First-principles data

* BeSiF6 (Imm2): r²SCAN density 2.77 g/cm³, energy above competing phases 94 meV/atom, cohesive energy 5.05 eV/atom
* ZrVC₂ (#123): PET-OMat-S (machine-learned potential) volume 11.1 Å³/atom
* rock-salt SnSe (Fm-3m): HSE06+D3 energy of formation -0.46 eV/atom; vs expt.: SnSe (Pnma): formation enthalpy = -21.7 kcal/mol (298 K, hot-zone calorimetry)
* ZnInON (#31): HSE06 calculated band gap 0.99 eV
* Co2VSi (Fm-3m), no spin: r²SCAN energy of formation -0.26 eV/atom
* HgZnTe2 (P-4m2): r²SCAN shear modulus (Hill average) 18.65 GPa, Young's modulus (Hill average) 49.09 GPa, elastic constant C11 73.66 GPa, elastic constant C12 22.51 GPa, elastic constant C13 36.96 GPa
* CeHf2O6 (Pmmn): HSE06 calculated band gap 4.01 eV
* ordered MoS₀.₂₅Se₁.₇₅ (#6), under biaxial strain of +1.5% in the (001) plane: GFN1-xTB (tight binding) (remark: doubtful: it relaxed to a cell whose proportions differ from the given one's by over 8%) hole mass (harmonic mean over directions) 1.234 m_e, energy relative to the unstrained cell 4.378 meV/atom, mean in-plane stress, positive in tension 2.268 GPa
* Sc3Ni3Al4 (Im-3m): r²SCAN density 4.24 g/cm³, energy above competing phases 197 meV/atom, cohesive energy 4.50 eV/atom, states at Fermi level 0.56 per eV per atom
* Si: silicon with 1 C, 1 N and 2 H added, and 1 Si removed, in charge state −1, structure 18ffca: PBEsol energy from the start -0.35 eV
* In₂AlPSb₂ (#119): PET-OMat-S (machine-learned potential) elastic constant C44 31.04 GPa, Poisson's ratio (Hill average) 0.283, Vickers hardness (empirical estimate) 3.672 GPa, longitudinal speed of sound in a polycrystal 4.108 km/s, transverse speed of sound in a polycrystal 2.260 km/s, elastic Debye temperature 239.1 K
* GaAlN2 (P4/mmm), -2.4% biaxial strain in the (001) plane: HSE06@PBE calculated smallest direct gap 3.791 eV
* rock-salt barium telluride (#225), under biaxial strain of -1% in the (001) plane: PBEsol density 5.342 g/cm³, mean distance to the nearest neighbour 3.439 Å, shortest distance from Ba to its first shell of neighbours 3.439 Å, longest distance from Ba to its first shell of neighbours 3.482 Å, strain normal to the (001) plane 0.221 %; vs expt.: unstrained BaTe (Fm-3m): density = 5.13 g/cm³ (298 K)
* NaVO₃ (sodium metavanadate) (#148): PBEsol electronic permittivity 4.79, lowest optical vibration at Γ 168 cm⁻¹, highest vibration at Γ, with the longitudinal shift 854 cm⁻¹, static birefringence 2.78, lowest polar vibration 176 cm⁻¹
* KZr₃AsS₄ (#10): r2SCAN+rVV10 net moment 0.00 μB/atom
* Li2ZrN2 (P-3m1), +0.8% biaxial strain in the (0001) plane: LDA calculated smallest direct gap 2.410 eV
* Cs₂Hg₂ZnPo₄ (#21): r2SCAN+rVV10 net moment 0.00 μB/atom
* Cs2Te (Fm-3m): HSE06 under pressure (with r2SCAN's cells and pressures) HSE06 gap's slope with the logarithm of the volume -1.77 eV, least direct HSE06 gap's slope with the logarithm of the volume -3.14 eV
* PtTe₄ (#12): r2SCAN+D4 exfoliation energy 19.6 meV/Å²
* Zn₂InSi₂As₅ (#20): r2SCAN+rVV10 volume 22.5 Å³/atom
* ordered CuIn₀.₅Al₀.₅O₂ (#164): PBEsol mean electron mass 0.54 m_e
* BaBeGe₂S₆ (#1): r2SCANh volume 22.3 Å³/atom
* fluorite-type AuIn₂, at 4 gigapascals: PBEsol density of states within about 0.2 eV of the Fermi level 0.323 states/eV per atom, mean Fermi velocity 11.84 10⁵ m/s, Drude plasma energy (mean over directions) 7.636 eV, resistivity times mean free path, ρλ (mean over directions) 10.74 10⁻¹⁶ Ω m²
* ZrTaCu₂ (#187): PBEsol (remark: without LO-TO splitting) top optical phonon 211 cm-1
* Ti₃FeBe₃Si₂ (#189), spin-unpolarized: r²SCAN density 4.22 g/cm³, cohesive energy 4.78 eV/atom, states at Fermi level 0.465 per eV per atom
* Co₃IrBe₄ (#65): PBE net moment 0.17 μB/atom
* IrNi (#164): LDA (remark: doubtful) net moment 0.03 μB/atom
* BiCuS₂ (#166): r²SCAN net moment 0.00 μB/atom
* GaP, (110) film, about 10 Å thick: PBEsol ionization energy 5.32 eV
* β-magnesium pyrophosphate (#12): HSE06 net moment 0.00 μB/atom
* K₂NiF₆ (potassium hexafluoronickelate(IV)) (#225): r²SCAN net moment 0.00 μB/atom
* InSb (indium antimonide): r2SCAN+rVV10 bulk modulus 46 GPa; vs expt.: bulk modulus = 48 GPa (zincblende, low-temperature limit)